{"formula": "gallium aluminum oxide GaAlO₃", "sg": "R32", "xc": "GGA-PBEsol", "hole mass (harmonic mean over directions) [m_e]": 1.484}
{"formula": "galena (PbS)", "sg": "Fm-3m", "xc": "r²SCAN", "hole mass (harmonic mean over directions) [m_e]": 0.143, "lab value": "hole mass = 0.1 m_e (halite, density-of-states)"}